DFT results

- monoclinic calcium pyroniobate: r2SCAN meta-GGA (remark: signs depend on the cell's orientation) piezoelectric coefficient d34 -9.4 pC/N, piezoelectric coefficient d36 -0.9 pC/N
- CaFe2Si4O12 (space group C2): r2SCAN+U and HSE06 (remark: signs depend on the cell's orientation) piezoelectric coefficient d14 6.2 pC/N, piezoelectric coefficient d16 -7.3 pC/N, piezoelectric coefficient d21 -1.6 pC/N, piezoelectric coefficient d22 -0.8 pC/N, piezoelectric coefficient d23 0.2 pC/N, piezoelectric coefficient d25 4.6 pC/N
- rhombohedral Na3MoO3F3 (space group R3): r2SCAN meta-GGA (remark: signs depend on the cell's orientation) piezoelectric coefficient d11 0.5 pC/N, piezoelectric coefficient d14 0.7 pC/N, piezoelectric coefficient d15 7.3 pC/N, piezoelectric coefficient d22 0.8 pC/N, piezoelectric coefficient d31 -1.6 pC/N, piezoelectric coefficient d33 8.3 pC/N
- rhombohedral MgCdSeS (space group R3m): r2SCAN+rVV10 and r2SCAN (remark: signs depend on the cell's orientation) piezoelectric coefficient d15 2.9 pC/N, piezoelectric coefficient d22 5.0 pC/N, piezoelectric coefficient d31 3.2 pC/N, piezoelectric coefficient d33 -6.4 pC/N
- tetragonal SnGeVO6 (space group P42nm): r2SCAN+U and HSE06 (remark: signs depend on the cell's orientation) piezoelectric coefficient d15 1.2 pC/N, piezoelectric coefficient d31 0.2 pC/N, piezoelectric coefficient d33 -0.4 pC/N
- trigonal MgZnTe2 (space group P3m1): r2SCAN+rVV10 and r2SCAN (remark: signs depend on the cell's orientation) piezoelectric coefficient d15 -5.6 pC/N, piezoelectric coefficient d22 4.3 pC/N, piezoelectric coefficient d31 -1.1 pC/N, piezoelectric coefficient d33 1.4 pC/N
- rhombohedral GeP2S6 (space group R3): r2SCAN+rVV10 and r2SCAN (remark: signs depend on the cell's orientation) piezoelectric coefficient d11 -0.1 pC/N, piezoelectric coefficient d14 -3.3 pC/N, piezoelectric coefficient d15 5.8 pC/N, piezoelectric coefficient d22 -3.5 pC/N, piezoelectric coefficient d31 -0.2 pC/N, piezoelectric coefficient d33 1.4 pC/N